Computed values

Formula; Symmetry; Functional; Result
PbCu(SO4)(OH)2; P2_1/m; r²SCAN+U+rVV10; "unit-cell volume 244.6 Å³; number of atoms in the cell 22"
La3CuO6 (lanthanum copper oxide); P2/m; HSE06; unit-cell volume (Z = 1) 147.8 Å³
YS2Cl2; P-1; r²SCAN+rVV10; unit-cell volume (Z = 2) 282.6 Å³
LiYTa intermetallic; P6_3/mmc; r2SCAN; unit-cell volume (Z = 2) 127.1 Å³
CsTbCdSe3 (cesium terbium cadmium selenide); Cmcm; rVV10; unit-cell volume (24 atoms) 768.7 Å³
ZrNbN (zirconium niobium nitride); P4/nmm; r2SCAN; "unit-cell volume 170.5 Å³; number of atoms in the cell 12"
LiMg2InTe4 (lithium magnesium indium telluride); I-4; HSE06+D3; unit-cell volume (16 atoms) 504.3 Å³
Li3BaGe2 (lithium barium germanide); C2/m; r2SCAN; unit-cell volume (24 atoms) 509.3 Å³
delafossite LaCuO2; R-3m; PBE+D3; "unit-cell volume (hexagonal axes) 219.7 Å³; number of atoms in the cell 12"
Ru9Zn6GeSb8; Fm-3m; r²SCAN+rVV10; "unit-cell volume (96 atoms) 1674 Å³; volume per atom 17.44 Å³"
HfTiN; C2/m; SevenNet-l3i5 (machine-learned potential); "unit-cell volume 170.2 Å³; number of atoms in the cell 12"
LiHfIrSi; F-43m; PBEsol; unit-cell volume (16 atoms) 230.6 Å³
ZrCl (zirconium chloride); R-3m; vdW-DF3-opt2; "unit-cell volume (hexagonal axes, Z = 6) 267.0 Å³; volume per atom 22.25 Å³"
Nb5WC3; P3m1; LDA; unit-cell volume (Z = 1) 119.8 Å³
Y4Hf3O12; P-1; SevenNet-l3i5+D3(BJ) (machine-learned potential); unit-cell volume (Z = 1) 250.6 Å³
SrF3; Cmcm; r2SCAN; "unit-cell volume (Z = 4) 229.6 Å³; volume per atom 14.35 Å³"